First-principles data

[r2SCAN] PdNi3Ti3As4 (Pm): volume of the conventional unit cell (Z = 1) = 166.2 Å³
[r2SCAN] Nb2SiP (P4mm): conventional cell volume = 63.20 Å³, number of atoms in the cell = 4, volume per atom = 15.80 Å³
[r2SCAN] CdReSr2O6 (Fm-3m): unit cell volume (Z = 4) = 552.1 Å³
[MACE-MPA-0 (machine-learned potential)] ordered Ge1.5Si1.5N4 (Pm): unit cell volume = 162.1 Å³, number of atoms in the cell = 14
[r2SCAN] ordered PbS0.2Te0.6Se0.2 (Imm2): cell volume = 642.9 Å³, number of atoms in the cell = 20, volume per atom = 32.14 Å³
[r2SCAN+rVV10] Sn4Pt3Se4 (P1): volume of the unit cell (Z = 4) = 983.4 Å³
[HSE06] AgRh2Ge (Fm-3m): unit-cell volume = 229.9 Å³, number of formula units Z = 4, volume per atom = 14.37 Å³
[SevenNet-l3i5 (machine-learned potential)] FeReB2 (Amm2): volume of the conventional unit cell (Z = 2) = 73.29 Å³
[r2SCAN+rVV10] BaSn6Bi2 (C2/m): cell volume V = 565.6 Å³, number of atoms in the cell = 18
[r2SCAN] Rh6SrAs4 (P-6m2): conventional cell volume (11 atoms) = 174.2 Å³, volume per atom = 15.84 Å³
[r2SCAN] PbU (Pm-3m): cell volume (Z = 1) = 56.53 Å³
[r2SCAN] W4Co3N8 (P63/mmc): unit cell volume = 299.7 Å³, number of atoms in the cell = 30
[r2SCAN] Lu2AsTe (R-3m): unit cell volume (hexagonal axes, Z = 3) = 300.8 Å³, volume per atom = 25.07 Å³
[BEEF-vdW] HfTiGe2 (R-3m): conventional cell volume (hexagonal axes) = 226.0 Å³, number of formula units Z = 3
[revPBE+D3] ScNi (Pm-3m): volume of the unit cell (2 atoms) = 30.02 Å³, volume per atom = 15.01 Å³
[r2SCAN] Co7Mn (R-3m): unit cell volume (hexagonal axes) = 531.8 Å³, number of atoms in the cell = 48
[PET-OMat-S (machine-learned potential)] Hg4SeTeS2 (Pmm2): unit cell volume = 242.3 Å³, number of formula units Z = 1
[r2SCAN+rVV10] AgBr9 (C2): unit cell volume (Z = 2) = 592.8 Å³
[r2SCAN+rVV10] WTa3GaKTe4 (Immm): cell volume V (40 atoms) = 1069 Å³
[optB88-vdW] FeNaAs (P4/nmm): conventional cell volume = 104.2 Å³, number of atoms in the cell = 6, volume per atom = 17.37 Å³
[r2SCAN] In5N2P2Sb (R3m): cell volume (hexagonal axes, 30 atoms) = 688.5 Å³
[r2SCAN+rVV10] 3R-Ta2CS2 (R-3m): unit cell volume (hexagonal axes) = 239.2 Å³, number of formula units Z = 3
[LDA] double perovskite Cs2AgInBr6 (Fm-3m): cell volume = 1235 Å³, number of formula units Z = 4
[PET-OMAD-S (machine-learned potential)] cubic perovskite MgKF3: volume of the conventional unit cell (5 atoms) = 63.59 Å³, volume per atom = 12.72 Å³
[PET-OMat-S+D3(BJ) (machine-learned potential)] C51H33Cl3O4S4 (P1): volume of the conventional unit cell (95 atoms) = 1028 Å³
[LDA] B2NAs (P-6m2): volume of the conventional unit cell (4 atoms) = 56.51 Å³
[PBEsol] RbC2N2I3 (Pmmn): unit cell volume (16 atoms) = 484.7 Å³
[PET-OMat-S (machine-learned potential)] TiBrCl (Fddd): conventional cell volume = 1096 Å³, number of formula units Z = 16, volume per atom = 22.83 Å³
[r2SCAN] Cu4LaSi2 (Cmmm): cell volume V = 217.0 Å³, number of formula units Z = 2
[PBEsol] Mg3ZnTe4 (P-43m): volume of the unit cell = 256.0 Å³, number of atoms in the cell = 8
[Hartree-Fock] ZnCd2Se3 (Cm): unit cell volume = 350.7 Å³, number of formula units Z = 2
[r2SCAN+rVV10] CoNa2Cl4 (Pnma): cell volume V = 678.2 Å³, number of atoms in the cell = 28